Computed values

DFT (r2SCAN) predicts that Ag3PtRh3O8 (C2/m, monoclinic) has a compression modulus of 137 GPa.
r²SCAN+rVV10 gives I-42m Ag2ZnSnS4(001) on F-43m SiGe(110) an ideal work of separation of 0.57 J/m², a closest atomic contact across the interface of 2.49 angstrom and an interface dipole barrier of 0.17 eV.
DFT (PBEsol) gives yttrium substituting for hafnium in monoclinic HfO2 (doped with 12.5% yttrium) a unit cell dimension a of 5.173 angstrom, a lattice parameter b of 5.169 angstrom, a length of lattice vector c of 5.282 angstrom, an avg. dopant–NN distance (7 neighbors) of 2.256 angstrom and a relative variation of the volume per atom of 2.720 %.
r²SCAN shifted to the HSE06 gap predicts that Li2AgRuCl8 (P2/m, monoclinic) has a static refractive index n(0) of 2.80, an optical dielectric constant of 7.85, a zero-frequency electronic birefringence Δn(0) of 1.159, a birefringence (λ = 589 nm) of 2.270, a photon energy at which the direct absorption coefficient reaches 1 μm⁻¹ of 1.37 eV and a calculated optical absorption onset relative to Eg of 0.20 eV.
hybrid DFT (HSE06) predicts that ZrBi (001) (P213, cubic) (t_film = 11.5 Å) has a calculated band gap of 0.00 eV.
DFT (PBEsol) gives Ti4Ru (11-20) (R-3m, rhombohedral) (t_film = 6.6 Å) a calculated band gap of 0.00 eV.
DFT (r2SCAN) gives Ca2Ni2Rh3B4 (Fmmm) a plasma energy of 2.64 eV, a Fermi-surface rms average of vF of 3.23 ×10⁵ m/s, an electrical resistivity times electron MFP of 24.3 ×10⁻¹⁶ Ω m², a minimum plasma frequency of 2.07 eV, a highest plasma frequency ωp in any direction of 2.96 eV and a ρλ product along the best axis of 19.8 ×10⁻¹⁶ Ω m².
DFT (r2SCAN) predicts that Mg3Ge2 (P43212, tetragonal) has an unscreened free-carrier plasma energy ħω_p of 3.06 eV, a minimum Drude plasma frequency over polarization directions of 2.98 eV, an energy of the lowest plasmon mode of 14.45 eV, a plasmonic quality factor −ε1/ε2 at 633 nm of 0.09, a solar energy absorption of an opaque layer of 35 % and a daylight transmittance of a 10 nm film of 13 %.
DFT (LDA) predicts that Cs2TiIBr4Cl (I4mm, tetragonal) has a volume of 31.2 Å^3/atom.
DFT (r2SCAN) gives NaLiMnI3Br (P1, triclinic) a directionally averaged hole effective mass (harmonic mean) of 1.377 m_e, a Hill-averaged shear modulus GH of 2.28 GPa, a VRH Young's modulus of 6.20 GPa, a highest spin moment of any atom of 4.484 μ_B, a ΔH_mix relative to NaLiMnI4 (I-4) and NaLiMnBr4 (I-4) of 1.070 meV/atom and a VRH Poisson's ratio of 0.362.
DFT (LDA) gives C26H8Br2F14N2O4 (P-1) (at 0.5 GPa) a CBM effective mass of 2.29 m_e.
DFT (r2SCAN) gives Ag3ZrF7 (Cm) a Kurtz–Perry effective second-harmonic generation coefficient dKP of 1.41 pm/V, a largest second-harmonic generation d coefficient for all-parallel polarisations of 3.02 pm/V and a Miller's rule coefficient Δ of 0.190 pm/V.
DFT (r2SCAN) predicts that ScTaB4 (Immm, orthorhombic) has an ε2^inter(0.5 eV) of 28, an ε2^inter(0.75 eV) of 33, an ε2^inter(1 eV) of 36, an ε2^inter(1.25 eV) of 36, an ε2^inter(1.5 eV) of 27 and an ε2^inter(2 eV) of 21.
r²SCAN+rVV10 with HSE06 band edges gives orthorhombic FeP2(101) on cubic ZnGa2O4(100) a VBM of FeP2 relative to ZnGa2O4 of 2.64 eV and a CBM of FeP2 relative to ZnGa2O4 of -0.17 eV.
r²SCAN+rVV10 gives P63/mmc LaSeF(10-10) on P21/c ZrO2(111) an ideal work of separation of 0.84 J/m², a closest atomic contact across the interface of 2.04 angstrom and an interface dipole barrier of -0.14 eV.
DFT (r2SCAN) gives HgScPuO6 (P-31c, trigonal) a me* in the ab plane of 1.6 m_e and an electron effective mass along the c axis of 2.2 m_e.
r²SCAN+rVV10 predicts that RbIrCl6 (R-3m, rhombohedral) has a mean Ir spin magnetic moment including the spin polarization it induces of 2 μ_B.
DFT (r2SCAN) predicts that Na2LiAlF6 (P21/c, monoclinic) has an energy above the convex hull of 0.0 meV/atom, an E_coh per atom of 4.70 eV per atom and a mass density of 3.11 g/cm3.
r²SCAN+U predicts that Sc2TiVO6 (R3, rhombohedral) (calculated at 600 K) has a median mean free path of heat-carrying phonons of 23 nm, a thermal-conductivity-weighted median phonon group velocity of 4.3 km/s and a median phonon scattering time for heat-carrying modes of 4.7 ps.
PET-OMAD-S (machine-learned potential) predicts that La4Y2Ge3Se3 (Cm, monoclinic) has a compression modulus of 60 GPa.
r²SCAN+rVV10 gives BaCdBiF (P4/nmm) an energy above the convex hull of 0.0 meV/atom, an E_coh per atom of 3.71 eV per atom, a mass density of 7.54 g/cm3 and a formation energy E_f calculated with spin–orbit coupling (SOC) of -1.952 eV per atom.
DFT (r2SCAN) predicts that 119Sn Mössbauer spectroscopy of BaPdSnGe2 (I4mm, tetragonal) has a chemical isomer shift of tin relative to SnO2 or CaSnO3 of 2.11 mm/s, a Sn quadrupole splitting of 0.55 mm/s, an electric field gradient Vzz at Sn of -6.66 ×10²¹ V/m² and a Sn-site field-gradient asymmetry parameter of 0.00.
DFT (r2SCAN) predicts that Pd3AgAu2 (Cmmm) has a real dielectric function ε1(633 nm) of -6.7 and an imaginary dielectric function ε2(633 nm) of 15.
DFT (r2SCAN) gives Ba2Rh3Ge (R-3m) a real dielectric function ε1(633 nm) of -1.4 and an imaginary dielectric function ε2(633 nm) of 21.
r²SCAN+SOC predicts that n-type carriers in MgZnO2 (P3m1, trigonal) has a Seebeck coefficient α for a doping density of 1e+18/cm³ at 300 K of -333 μV K⁻¹, a Seebeck coefficient α for a doping density of 1e+19/cm³ at 300 K of -151 μV K⁻¹ and a Seebeck coefficient α for a doping density of 1e+20/cm³ at 300 K of -42 μV K⁻¹.
r²SCAN+rVV10 predicts that MgAl3SiP5 (C2221, orthorhombic) has a mass density of 2.33 g/cm3, an energy above the lowest-energy combination of other phases of 16 meV/atom and an E_coh per atom of 4.19 eV per atom.
hybrid DFT (HSE06) predicts that vacancy-mediated arsenic diffusion on the tellurium sublattice in zinc-blende CdTe (F-43m, cubic) (charge state +1) has an E_mig for 3D diffusion of 1.66 eV and a highest transition-state energy among solute hops of 1.66 eV.
PBEsol+D3(BJ) predicts that the (010) surface of Ga3PAs2 (Cc) (11.8 Å film) has a conduction band minimum below the vacuum level of 4.15 eV.
r²SCAN with HSE06 band edges gives nickel substituting for indium in InSbO4 (P21/c, monoclinic) a zero-phonon line (ZPL) for electron capture at q = +1 of 1.77 eV, a relaxation energy for electron capture in charge state +1 of 0.83 eV, a mean phonon energy of the q → q − 1 electron-capture transition with q = +1 of 66 meV, a lower bound on the HR factor for electron capture at charge +1 of 12.6, a classical ΔEb for nonradiative electron capture at charge +1 of 0.27 eV and a peak emission energy Eem for electron capture at charge +1 (if radiative) of 0.95 eV.
AM05 gives SiGe (P-4m2) (+1.5% biaxial strain in the (100) plane) a volume of 22.0 Å^3/atom.
DFT (r2SCAN) predicts that Ni5RhIn3Sn3 (Pmm2, orthorhombic) has a bulk resistivity times mean free path along the axis where the product is largest of 36.4 ×10⁻¹⁶ Ω m².
HSE06+BSE predicts that CaHOF (Pmn21) has a binding energy Eb of the lowest-energy direct exciton of 1.283 eV, a first bright exciton energy EX of 5.660 eV and an index of refraction n at a wavelength of 589 nm accounting for electron-hole attraction of 1.558.